Simulation summary

r2SCAN+rVV10 predicts that Ca2Y4Sb3N2 in I4/mmm has an unscreened Drude plasma frequency ħω_p of 1.81 eV, a lowest of the three principal unscreened plasma energies of 0.29 eV, an energy of the lowest-lying plasmon of 14.43 eV, a solar energy absorption of an opaque layer of 69 %, a T<sub>lum</sub> (film thickness 10 nm) of 51 % and a width of the hyperbolic region of 0.09 eV. DFT (r2SCAN) gives Ni<sub>12</sub>SiB<sub>5</sub> in Immm, #71 an unscreened Drude plasma frequency ħω_p of 2.83 eV, a lowest of the three principal unscreened plasma energies of 2.64 eV, an energy of the lowest-lying plasmon of 21.60 eV, a −ε<sub>1</sub>/ε<sub>2</sub> at 633 nm of 0.32, a solar energy absorption of an opaque layer of 36 % and a T<sub>lum</sub> (film thickness 10 nm) of 24 %. DFT (r2SCAN) predicts that Rh<sub>3</sub>MgGe<sub>7</sub> in R-3c, #167 has an unscreened Drude plasma frequency ħω_p of 2.91 eV, a lowest of the three principal unscreened plasma energies of 2.35 eV, an energy of the lowest-lying plasmon of 18.18 eV, a solar energy absorption of an opaque layer of 45 %, a T<sub>lum</sub> (film thickness 10 nm) of 19 % and a width of the hyperbolic region of 0.00 eV. DFT (r2SCAN) predicts that AlMgCa<sub>2</sub> in Fm-3m, #225 has an unscreened Drude plasma frequency ħω_p of 4.61 eV, an energy of the lowest-lying plasmon of 10.94 eV, a −ε<sub>1</sub>/ε<sub>2</sub> at 633 nm of 0.09, a solar energy absorption of an opaque layer of 38 %, a T<sub>lum</sub> (film thickness 10 nm) of 24 % and a mean ε2 over 800–2500 nm (interband only, no Drude term) of 26. DFT (r2SCAN) predicts that AlPd<sub>2</sub>La<sub>2</sub> in P4/mbm, #127 has an unscreened Drude plasma frequency ħω_p of 3.45 eV, a lowest of the three principal unscreened plasma energies of 3.27 eV, an energy of the lowest-lying plasmon of 11.76 eV, a −ε<sub>1</sub>/ε<sub>2</sub> at 633 nm of 0.24, a solar energy absorption of an opaque layer of 42 % and a T<sub>lum</sub> (film thickness 10 nm) of 32 %. DFT (r2SCAN) predicts that CaHf3N4 in P63/mmc has an unscreened Drude plasma frequency ħω_p of 4.71 eV, a lowest of the three principal unscreened plasma energies of 4.01 eV, an energy of the lowest-lying plasmon of 2.45 eV, an above-plasmon transparency window width of 0.45 eV, a −ε<sub>1</sub>/ε<sub>2</sub> at 633 nm of 2.3 and a solar energy absorption of an opaque layer of 37 %. DFT (r2SCAN) gives Al<sub>4</sub>V<sub>2</sub>Ta in I4/mmm, #139 an unscreened Drude plasma frequency ħω_p of 2.27 eV, a lowest of the three principal unscreened plasma energies of 1.95 eV, an energy of the lowest-lying plasmon of 17.69 eV, a solar energy absorption of an opaque layer of 49 %, a T<sub>lum</sub> (film thickness 10 nm) of 19 % and a width of the hyperbolic region of 0.00 eV. DFT (r2SCAN) gives RhCrAs in P-62m, #189 an unscreened Drude plasma frequency ħω_p of 1.78 eV, an energy of the lowest-lying plasmon of 21.61 eV, a solar energy absorption of an opaque layer of 48 %, a T<sub>lum</sub> (film thickness 10 nm) of 24 % and a mean ε2 over 800–2500 nm (interband only, no Drude term) of 31. DFT (r2SCAN) gives La2ZrRh4As3 in P-4m2 an unscreened Drude plasma frequency ħω_p of 1.84 eV, a lowest of the three principal unscreened plasma energies of 1.62 eV, an energy of the lowest-lying plasmon of 14.30 eV, a solar energy absorption of an opaque layer of 52 %, a T<sub>lum</sub> (film thickness 10 nm) of 27 % and a width of the hyperbolic region of 0.00 eV. r2SCAN+rVV10 gives ordered Ba<sub>0.5</sub>Sr<sub>0.5</sub>IrSi in P4mm, #99 an unscreened Drude plasma frequency ħω_p of 2.86 eV, a lowest of the three principal unscreened plasma energies of 2.62 eV, an energy of the lowest-lying plasmon of 8.03 eV, a solar energy absorption of an opaque layer of 56 %, a T<sub>lum</sub> (film thickness 10 nm) of 42 % and a width of the hyperbolic region of 0.00 eV. DFT (r2SCAN) gives NiCoTiMg in F-43m, #216 an unscreened Drude plasma frequency ħω_p of 3.90 eV, an energy of the lowest-lying plasmon of 15.08 eV, a solar energy absorption of an opaque layer of 45 %, a T<sub>lum</sub> (film thickness 10 nm) of 20 % and a mean ε2 over 800–2500 nm (interband only, no Drude term) of 22. DFT (r2SCAN) gives AgMg<sub>5</sub>Y in Cmcm, #63 an unscreened Drude plasma frequency ħω_p of 3.81 eV, a lowest of the three principal unscreened plasma energies of 3.38 eV, an energy of the lowest-lying plasmon of 11.00 eV, a −ε<sub>1</sub>/ε<sub>2</sub> at 633 nm of 0.86, a solar energy absorption of an opaque layer of 26 % and a T<sub>lum</sub> (film thickness 10 nm) of 24 %.